Computed values

OsIrO4 (No. 109) / r2SCAN (remark: the magnetic order is undecided) / magnetic moment: 0.00 μB per formula unit
GaInN2 (No. 113) / r2SCAN / total magnetic moment: 0.00 μB per formula unit
CoZr4Se8 (No. 12) / HSE06 (remark: another spin order may be lower) / net magnetic moment: 1.89 μB/formula unit
Y3P2Se (No. 164) / r2SCAN / magnetic moment: 0.00 μB/formula unit
Na3FeO4 (Fmm2) / r2SCAN+U / net magnetic moment: 0.00 μB/formula unit
Mo2YLaO8 (No. 119) / HSE06 (remark: another spin order may be lower) / net magnetic moment: 2.00 μB per formula unit
ditellurium chloride (No. 12) / HSEsol / total magnetic moment: 0.00 μB/formula unit
PbCs2O3 (No. 63) / r2SCAN / net moment: 0.00 μB per formula unit